{"formula": "hexagonal Mg2RhAl3", "sg": "P63/mmc, #194", "xc": "optB86b-vdW", "unit-cell volume [Å³]": 201.5, "number of atoms in the cell": 12}
{"formula": "hexagonal TiAl", "sg": "P-6m2, #187", "xc": "EAM (force field)", "unit-cell volume (Z = 1) [Å³]": 33.16}
{"formula": "CsCaBi", "sg": "Pnma", "xc": "HSEsol", "unit-cell volume (Z = 4) [Å³]": 485.5}
{"formula": "orthorhombic ScNiRu", "sg": "Imma, #74", "xc": "r2SCAN meta-GGA", "unit-cell volume (Z = 4) [Å³]": 177.6}
{"formula": "monoclinic La3Al2Ge2", "sg": "C2/m, #12", "xc": "r2SCAN meta-GGA", "unit-cell volume (14 atoms) [Å³]": 373.1, "volume per atom [Å³]": 26.65}
{"formula": "cubic HfMnIrSn", "sg": "F-43m, #216", "xc": "PBE0", "unit-cell volume (Z = 4) [Å³]": 255.7}
{"formula": "orthorhombic Sr3CaS4", "sg": "Cmmm, #65", "xc": "r2SCAN meta-GGA", "unit-cell volume [Å³]": 424.8, "number of atoms in the cell": 16}
{"formula": "monoclinic AuRuF7", "sg": "P21/c, #14", "xc": "r2SCAN+rVV10", "unit-cell volume [Å³]": 516.6, "number of atoms in the cell": 36}
{"formula": "orthorhombic Ag2CrO4", "xc": "optB86b-vdW", "unit-cell volume (28 atoms) [Å³]": 383.9}
{"formula": "ZrPdGe", "sg": "P63mc", "xc": "r2SCAN meta-GGA", "unit-cell volume (Z = 2) [Å³]": 106.5, "volume per atom [Å³]": 17.75}
{"formula": "tetragonal SrN4", "sg": "I41/amd, #141", "xc": "r2SCAN+rVV10", "unit-cell volume (20 atoms) [Å³]": 366.8, "volume per atom [Å³]": 18.34}
{"formula": "monoclinic CoPtCu4Al", "sg": "Pm, #6", "xc": "HSE06 hybrid DFT", "remark": "doubtful: the cell isn't fully relaxed", "unit-cell volume [Å³]": 183.6, "number of formula units Z": 2}
{"formula": "monoclinic La4GeN3", "sg": "P21/m, #11", "xc": "r2SCAN meta-GGA", "unit-cell volume (16 atoms) [Å³]": 339.4, "volume per atom [Å³]": 21.21}
{"formula": "orthorhombic TiNi5", "sg": "Cmmm, #65", "xc": "HSE06 hybrid DFT", "unit-cell volume [Å³]": 132.7, "number of formula units Z": 2}
{"formula": "monoclinic Ba2LaNpO6", "sg": "P21/c, #14", "xc": "r2SCAN+U", "unit-cell volume (Z = 2) [Å³]": 350.0}
{"formula": "tetragonal Zr2Cu", "sg": "I4/mcm, #140", "xc": "r2SCAN meta-GGA", "unit-cell volume [Å³]": 228.1, "number of formula units Z": 4}
{"formula": "rock-salt TaC", "sg": "Fm-3m, #225", "xc": "rVV10", "unit-cell volume (Z = 4) [Å³]": 91.83, "volume per atom [Å³]": 11.48}
{"formula": "trigonal Na2ICl", "sg": "P3m1, #156", "xc": "r2SCAN meta-GGA", "unit-cell volume (8 atoms) [Å³]": 223.1}
{"formula": "tetragonal CoRhNi4Zn2C2", "sg": "I4/mmm, #139", "xc": "HSE06 hybrid DFT", "unit-cell volume (Z = 2) [Å³]": 214.3}
{"formula": "trigonal GdBi6InGe4Te15", "sg": "P3, #143", "xc": "r2SCAN+rVV10", "unit-cell volume (27 atoms) [Å³]": 868.9}
{"formula": "tetragonal TaWMo2", "sg": "P4/mmm, #123", "xc": "r2SCAN meta-GGA", "unit-cell volume [Å³]": 64.78, "number of atoms in the cell": 4, "volume per atom [Å³]": 16.19}
{"formula": "InSb(P2O7)2", "sg": "Pna21", "xc": "r2SCAN meta-GGA", "unit-cell volume [Å³]": 1028, "number of atoms in the cell": 80}
{"formula": "rhombohedral AlVMo2O6", "sg": "R3, #146", "xc": "r2SCAN+U", "unit-cell volume (hexagonal axes) [Å³]": 318.6, "number of atoms in the cell": 30, "volume per atom [Å³]": 10.62}
{"formula": "orthorhombic Co2ZnGe", "sg": "Cmmm, #65", "xc": "MACE-MPA-0 (machine-learned potential)", "unit-cell volume (8 atoms) [Å³]": 94.87}